Simulation summary

Calculations on hexagonal LaBr3 (P63/m) with HSE yield a volume of the unit cell of 253.9 Å³ and a number of formula units Z of 2.
Calculations on (NO2)Zr2(AsO4)F6 (I41md) with r²SCAN yield a volume of the unit cell of 1465 Å³ and a number of atoms in the cell of 64.
Calculations on Ba2YInTe5 (Cmc21) with GGA-PBE yield a volume of the unit cell (36 atoms) of 1344 Å³.
Calculations on SrLaCuCoO5 (P4mm) with r²SCAN yield a volume of the unit cell (9 atoms) of 115.8 Å³.
Calculations on Rb2Y2S3O (Pm) with GGA-PBE yield a volume of the unit cell (Z = 1) of 206.5 Å³.
Calculations on Hf2PTe2 (C2/m) with r2SCAN+D3(BJ) yield a volume of the unit cell (10 atoms) of 246.3 Å³.
With r2SCAN+rVV10, we obtain for Li4Ba2Cu11 (P-3m1) a volume of the unit cell of 329.6 Å³ and a number of atoms in the cell of 17.
Calculations on B2 IrAl (Pm-3m) with r²SCAN yield a volume of the unit cell of 26.82 Å³, a number of formula units Z of 1 and a volume per atom of 13.41 Å³.
With r2SCAN+rVV10, we obtain for Pt2SeS (P-4m2) a volume of the unit cell (4 atoms) of 79.40 Å³ and a volume per atom of 19.85 Å³.
With PET-MAD-S 1.6 (machine-learned potential), we obtain for Sr6SiSn2 (P-62m) a volume of the unit cell (Z = 1) of 329.7 Å³.
With GGA-PBE, we obtain for InAlN2 (Pmn21) a volume of the unit cell of 104.6 Å³, a number of atoms in the cell of 8 and a volume per atom of 13.08 Å³.
With r²SCAN, we obtain for BaTaAs2 (P63/mmc) a volume of the unit cell (Z = 2) of 194.9 Å³ and a volume per atom of 24.36 Å³.
Calculations on VMo2Se2Te4 (P3m1) with rVV10 yield a volume of the unit cell of 228.2 Å³ and a number of formula units Z of 1.
Calculations on V7Ge4 (P63/mmc) with r²SCAN yield a volume of the unit cell (Z = 2) of 311.7 Å³.
With PET-MAD-S 1.6 (machine-learned potential), we obtain for HfTaN2 (P63/mmc) a volume of the unit cell of 88.69 Å³ and a number of atoms in the cell of 8.
With GGA-PBEsol, we obtain for Sc2NbB6 (P6/mmm) a volume of the unit cell (9 atoms) of 84.60 Å³.